Calculated properties

We ran PBE on zircon-type gadolinium vanadate and found that its unit-cell volume (24 atoms) is 337.5 Å³. We ran PET-MAD-S 1.6 (machine-learned potential) on orthorhombic Cu$_{6}$SnWSe$_{4}$S$_{4}$ (Imm2) and found that its unit-cell volume is 673.3 Å³ and its number of formula units Z is 2. We ran HSE06 on monoclinic SrP (C2/m) and found that its unit-cell volume is 507.2 Å³ and its number of formula units Z is 8. We ran PBEsol on Sc4RhAu2Ag (R-3m) and found that its unit-cell volume (hexagonal axes, 24 atoms) is 439.6 Å³. When cubic La$_{3}$Al (Pm$\bar{3}$m) is calculated with PBE, the unit-cell volume is 123.8 Å³ and the number of formula units Z is 1. When half-Heusler ScNiBi is calculated with r²SCAN, the unit-cell volume is 240.1 Å³ and the number of formula units Z is 4. We ran r²SCAN on CaMgNi4 (F-43m) and found that its unit-cell volume is 335.0 Å³, its number of formula units Z is 4 and its volume per atom is 13.96 Å³. We ran r²SCAN on orthorhombic La$_{2}$RhGa$_{3}$ (Fmmm) and found that its unit-cell volume (48 atoms) is 1117 Å³. We ran PBEsol on fluorite-type PtSn$_{2}$ and found that its unit-cell volume is 269.3 Å³ and its number of atoms in the cell is 12. When SbSeBr (P3m1) is calculated with vdW-DF3-opt2, the unit-cell volume (Z = 1) is 89.19 Å³. When Lu2RuNi3 (R-3m) is calculated with HSE06, the unit-cell volume (hexagonal axes) is 272.6 Å³ and the number of atoms in the cell is 18. We ran PBEsol on orthorhombic Ti$_{4}$ZnAlC$_{2}$ (Amm2) and found that its unit-cell volume is 216.1 Å³ and its number of atoms in the cell is 16. When monoclinic GaAl$_{3}$AsP$_{2}$Bi (Cm) is calculated with HISS, the unit-cell volume (Z = 2) is 372.1 Å³. When rhombohedral Al$_{2}$B$_{3}$P$_{4}$Sb (R3m) is calculated with SCAN+rVV10, the unit-cell volume (hexagonal axes) is 489.1 Å³ and the number of formula units Z is 3. We ran PET-OMat-S (machine-learned potential) on monoclinic OsBiSe (P2$_{1}$/c) and found that its unit-cell volume (12 atoms) is 263.0 Å³. When WZ indium(III) phosphide is calculated with PBE, the unit-cell volume (Z = 2) is 106.8 Å³. We ran r²SCAN on rhombohedral ordered Cs$_{0.5}$K$_{0.5}$SiH$_{3}$ (R$\bar{3}$m) and found that its unit-cell volume (hexagonal axes, 30 atoms) is 627.6 Å³. When rhombohedral Hf$_{4}$WC$_{5}$ (R$\bar{3}$m) is calculated with PBEsol, the unit-cell volume (hexagonal axes, Z = 3) is 352.5 Å³. When hexagonal CrPt$_{5}$ (P$\bar{6}$2m) is calculated with optB88-vdW (remark: not the ground state), the unit-cell volume (Z = 1) is 92.35 Å³ and the volume per atom is 15.39 Å³. When B2 CoAl (Pm-3m) is calculated with EAM (force field), the unit-cell volume is 26.15 Å³ and the number of atoms in the cell is 2. When orthorhombic GaAl$_{5}$P$_{3}$As$_{3}$ (Pmm2) is calculated with PBEsol, the unit-cell volume is 259.4 Å³, the number of formula units Z is 1 and the volume per atom is 21.62 Å³. When cubic CaGd$_{2}$ (Fd$\bar{3}$m) is calculated with PBE, the unit-cell volume (24 atoms) is 884.4 Å³. When tetragonal LaRe$_{2}$Ga$_{2}$C (P4/mmm) is calculated with r²SCAN, the unit-cell volume is 98.76 Å³ and the number of atoms in the cell is 6. When VSn (P6/mmm) is calculated with PBEsol, the unit-cell volume is 115.7 Å³ and the number of formula units Z is 3. We ran HSE06 on rhombohedral Y$_{5}$SiP$_{3}$ (R3m) and found that its unit-cell volume (hexagonal axes) is 676.9 Å³, its number of atoms in the cell is 27 and its volume per atom is 25.07 Å³. When CaTi2O4-type magnesium chromite is calculated with LAK, the unit-cell volume is 267.4 Å³ and the number of atoms in the cell is 28. We ran PBEsol on rhombohedral InGa$_{2}$Sb$_{3}$ (R3) and found that its unit-cell volume (hexagonal axes, 36 atoms) is 1098 Å³ and its volume per atom is 30.49 Å³. We ran r2SCAN+rVV10 on rhombohedral K$_{2}$BaMo$_{2}$O$_{8}$ (R$\bar{3}$m) and found that its unit-cell volume (hexagonal axes, 39 atoms) is 649.3 Å³ and its volume per atom is 16.65 Å³. When orthorhombic LuScSi$_{2}$ (Amm2) is calculated with HSEsol, the unit-cell volume (8 atoms) is 149.0 Å³. When antifluorite disodium oxide is calculated with r²SCAN, the unit-cell volume (Z = 4) is 166.2 Å³. When hexagonal NaLiO$_{2}$ (P$\bar{6}$m2) is calculated with HISS, the unit-cell volume is 43.38 Å³, the number of formula units Z is 1 and the volume per atom is 10.85 Å³. We ran optPBE-vdW on monoclinic InSe$_{2}$ (C2/m) and found that its unit-cell volume (Z = 4) is 332.6 Å³.